Computed values

[DFT (r2SCAN)] Sc₃Se₂S (Immm): conventional cell volume (Z = 2) = 234.2 Å³, volume per atom = 19.52 Å³
[r²SCAN+U] InFeO₃ (P6₃mc): unit cell volume = 236.6 Å³, number of formula units Z = 4
[GFN1-xTB (tight binding)] Ru₈Pd (I4/mmm): unit cell volume (18 atoms) = 257.8 Å³
[DFT (r2SCAN)] CoMn₈ (I4/mmm) (remark: not the ground state; doubtful): unit-cell volume (Z = 2) = 186.8 Å³
[DFT (PBEsol)] NaGeBr₃ (R3c): unit-cell volume (hexagonal axes) = 894.9 Å³, number of atoms in the cell = 30
[MACE-MPA-0 (machine-learned potential)] AuCu₂KO₂ (Imm2): volume of the unit cell (12 atoms) = 230.0 Å³, volume per atom = 19.17 Å³
[hybrid DFT (HSE06)] Ag₂Hf₂ScY (P-1): cell volume V (12 atoms) = 268.4 Å³, volume per atom = 22.36 Å³
[DFT (r2SCAN)] Ir₃GdB₂ (P6/mmm): cell volume (6 atoms) = 80.34 Å³, volume per atom = 13.39 Å³
[DFT (r2SCAN)] Mg5PdIn2 (I4/mmm): unit cell volume = 326.4 Å³, number of atoms in the cell = 16, volume per atom = 20.40 Å³
[r²SCAN+rVV10] AuBrCl (P2₁/c): unit cell volume = 304.8 Å³, number of atoms in the cell = 12
[PET-OMat-S+D3(BJ) (machine-learned potential)] VCa₂I₆ (P-31m): unit cell volume = 328.9 Å³, number of atoms in the cell = 9, volume per atom = 36.54 Å³
[DFT (PBEsol)] Sn₂Si₇C (R3m): conventional cell volume (hexagonal axes, 30 atoms) = 611.9 Å³, volume per atom = 20.40 Å³
[CHGNet 0.3.0 (machine-learned potential)] Pb₄Se₃S (Pm-3m): unit cell volume = 234.5 Å³, number of formula units Z = 1
[DFT (r2SCAN)] Tl2Si2O7 (C2/m): unit-cell volume (22 atoms) = 281.8 Å³, volume per atom = 12.81 Å³
[SevenNet-l3i5 (machine-learned potential)] B19 AuTi (Pmma): conventional cell volume (4 atoms) = 68.52 Å³
[optB88-vdW] Pd3Ag2Bi (Cmmm): unit-cell volume (Z = 2) = 216.6 Å³, volume per atom = 18.05 Å³
[BLYP] lacunar spinel V₄AlS₈ (F-43m): cell volume = 980.7 Å³, number of atoms in the cell = 52
[DFT (PBEsol)] Hg₂Cd₃Se₂Te₃ (R3m): cell volume V (hexagonal axes) = 956.1 Å³, number of formula units Z = 3
[GFN1-xTB (tight binding)] Co3PtSi4 (R3): unit cell volume (hexagonal axes, Z = 3) = 301.8 Å³
[rev-vdW-DF2] AlB₃N₄ (P-6m2): volume of the unit cell = 85.84 Å³, number of formula units Z = 1
[DFT (PBEsol)] AlZn₂Y₄Mg (R-3m): volume of the unit cell (hexagonal axes, Z = 3) = 557.2 Å³, volume per atom = 23.22 Å³
[MACE-MPA-0 (machine-learned potential)] Ga2AlP3 (P3m1): unit cell volume = 125.1 Å³, number of atoms in the cell = 6, volume per atom = 20.85 Å³
[DFT (r2SCAN)] BaMgTe2O6 (Cmcm): cell volume = 641.6 Å³, number of atoms in the cell = 40
[DFT (r2SCAN)] Zn₂NiIr₂OsTa₂ (P-4m2) (remark: doubtful: it relaxed to a cell whose proportions differ from the given one's by over 8%): unit cell volume (8 atoms) = 115.8 Å³, volume per atom = 14.47 Å³
[hybrid DFT (HSE06)] HfFe₂PbO₆ (Pmn2₁) (remark: not the ground state): cell volume V = 231.4 Å³, number of atoms in the cell = 20
[DFT (r2SCAN)] Mg2Zn2STe3 (Pmm2): volume of the unit cell = 226.8 Å³, number of formula units Z = 1
[DFT (r2SCAN)] Bi₂Sr₃Ba₃SbCl₃ (Cm): cell volume V (Z = 2) = 918.2 Å³
[DFT (r2SCAN)] Zn₂RbSb₂ (I4/mmm): conventional cell volume (Z = 2) = 289.6 Å³
[PET-OMat-S (machine-learned potential)] rock-salt PbSe: conventional cell volume (8 atoms) = 240.3 Å³
[PET-OMat-S (machine-learned potential)] AlIn₂N₃ (Imm2): unit cell volume = 168.5 Å³, number of formula units Z = 2
[DFT (r2SCAN)] Sc3Ni2Al4 (P-6): cell volume = 149.0 Å³, number of atoms in the cell = 9, volume per atom = 16.55 Å³
[GFN1-xTB (tight binding)] ordered In₀.₅Al₀.₅P (P-4m2): unit cell volume = 95.01 Å³, number of atoms in the cell = 4